Simulation summary

K2CdZnF6 [Fm-3m] was studied in DFT (r2SCAN), where its V/N equals 14.9 Å3/atom. Ga3O14Pb3SbSi2 [P321] was studied in DFT (r2SCAN) (remark: has imaginary modes), where its high-frequency dielectric constant equals 3.93, its refractive index equals 1.98, its birefringence magnitude equals 0.016, its reflectivity below the band gap equals 0.109, its high-frequency polarizability α_∞ equals 36.4 Å³ per formula unit and its ω_LO,max equals 1006 cm-1. Within DFT (r2SCAN), AgFeGe2O6 [C2/c] is found to have a mean Fe spin magnetic moment including the spin polarization it induces of 4.94 μ_B. Within r2SCAN and r2SCAN+rVV10, beta-BiI is found to have a total (electronic + ionic) dielectric constant of 16.8. A Nb substitutional on Hf (Nb_Hf) in Ba4Hf3O10 [I4/mmm] (site 2a at 0 0 0) was studied in hybrid DFT (HSE06), where its transition level ε(1+/0) measured from the VBM equals 3.84 eV, its donor ionization energy (1+/0) equals 1.35 eV, its acceptor ionization energy (0/1-) equals 4.41 eV and its transition level ε(0/1-) measured down from the CBM equals 0.77 eV. Within DFT (r2SCAN), AgAl4Ca [Cmcm] is found to have an electronic density of states at the Fermi level N(E_F) of 0.22 per eV per atom. Within DFT (r2SCAN), a neutral In vacancy (site 1 of 6) in In6AlP5Sb2 [P1] (28-atom cell, from the pure elements) is found to have a formation enthalpy of 3.00 eV. Within r2SCAN+U, NaSrCrO4 [P21/m] is found to have a hull distance of 26 meV atom⁻¹ and a ρ_calc of 3.65 g/cm3. Within DFT (r2SCAN), MnSe4TiV [Cm] is found to have a slope of E_g versus pressure of -7.1 meV/GPa, a theoretical ∂E_g/∂(ln V) of 0.43 eV, a theoretical volume deformation potential of the minimum direct band gap of 0.88 eV, a logarithmic volume derivative of the magnetic moment of 0.35 and a bulk modulus under hydrostatic loading of 60.1 GPa. HI2Pa [R3m] was studied in r2SCAN+rVV10, where its minimum Pa–H interatomic distance equals 2.30 Å and its minimum Pa–I interatomic distance equals 3.21 Å. Ta2MnRu [P4/mmm] was studied in DFT (r2SCAN), where its Ta 5d PDOS at E_F (states/eV/Ta atom) equals 0.62, its Mn 3d PDOS at E_F (states/eV/Mn atom) equals 0.35 and its Ru 4d PDOS at E_F (states/eV/Ru atom) equals 0.88. Within PBEsol with spin–orbit coupling, Rh3SnZn2 [P-3m1] is found to have a temperature coefficient of resistivity at room temperature of 0.36 % per K, an electrical resistivity at 77 K of 0.80 μΩ·cm, a ρ_wire (8 nm, 300 K, best of three axes) of 22 μΩ·cm, a current-weighted electron mean free path at room temperature of 45 nm, a Drude lifetime τ_D at room temperature of 50 fs and an electronic part of the thermal conductivity at room temperature derived from the electrical resistivity via the W–F law of 150 W/m·K.